Simulation summary

r²SCAN predicts that Hf2NiRhCu2Al2 in P-4m2 has a N(EF) with SOC of 0.54 per eV per atom and a binding energy per atom relative to free atoms (SOC included) of 5.19 eV atom⁻¹.
r²SCAN predicts that La2AuO2 in I4/mmm, tetragonal has a N(EF) with SOC of 0.29 per eV per atom.
r²SCAN predicts that Nb4Sn2CN in P-3m1, trigonal has a N(EF) with SOC of 0.42 per eV per atom.
r²SCAN gives Cu3Sn in Pm-3m, cubic a N(EF) with SOC of 0.27 per eV per atom.
r²SCAN gives ordered Zr0.25Ti0.75Sb in R3, rhombohedral a N(EF) with SOC of 0.51 per eV per atom.
r²SCAN gives Hf4GaSb in P4/mcc, tetragonal a N(EF) with SOC of 0.40 per eV per atom.
r²SCAN gives ScPtZn in Cmcm, orthorhombic a N(EF) with SOC of 0.45 per eV per atom and a binding energy per atom relative to free atoms (SOC included) of 4.54 eV atom⁻¹.
r²SCAN predicts that MoRhPt2 in I-4m2, tetragonal has a N(EF) with SOC of 0.88 per eV per atom.
r²SCAN predicts that La2IrPtC in P4/mmm, tetragonal has a N(EF) with SOC of 0.40 per eV per atom and a binding energy per atom relative to free atoms (SOC included) of 6.12 eV atom⁻¹.
r²SCAN+rVV10 predicts that Ag2Te2Se in P-1, triclinic has a N(EF) with SOC of 0.16 per eV per atom.
r²SCAN predicts that La2Au4Zn3Sn in P-4m2, tetragonal has a N(EF) with SOC of 0.50 per eV per atom.
r²SCAN gives Zr5Sn3 in P63/mcm a N(EF) with SOC of 0.49 per eV per atom.
r²SCAN+rVV10 gives VMoTe4 in Cm, monoclinic a N(EF) with SOC of 0.34 per eV per atom.
r²SCAN predicts that TiNiSi-type LaPdSn has a N(EF) with SOC of 0.79 per eV per atom.
r²SCAN gives Sr2In2Sn in C2/m, monoclinic a N(EF) with SOC of 0.28 per eV per atom.
r²SCAN gives Ti6IrZn in Pm-3, cubic a N(EF) with SOC of 0.75 per eV per atom and a binding energy per atom relative to free atoms (SOC included) of 4.83 eV atom⁻¹.